Formula  Symmetry  System  Theory  Remark  Result
KBaYSi2O7  P21/c  N_O defect, 4e site at (0.18, 0.7, 0.76), most favorable growth conditions for the defect  r2SCAN with HSE06 band edges  further charges may be stable  formation energy with Fermi level at valence band top (charge 0) 1.93 eV; formation energy with Fermi level at valence band top (charge -1) 4.61 eV
Rb2Mg5As4  Cmcm  Se_As defect, 8f position, fractional coordinates 0, 0.27, 0.1, synthesis conditions most favouring the defect  r2SCAN+rVV10 with HSE06 band edges  -  formation energy with Fermi level at valence band top (charge +1) -0.92 eV; formation energy with Fermi level at valence band top (charge 0) 1.17 eV
BiSbTe3  R3m  Te_Bi defect, in the growth environment that most promotes this defect  r2SCAN+rVV10 with HSE06 band edges  -  formation energy with Fermi level at valence band top (charge +1) 0.25 eV; formation energy with Fermi level at valence band top (charge -1) 1.01 eV
half-Heusler TaCoSn  -  N_Sn defect, in the growth environment that most promotes this defect  r2SCAN with HSE06 band edges  -  formation energy with Fermi level at valence band top (charge +1) 5.38 eV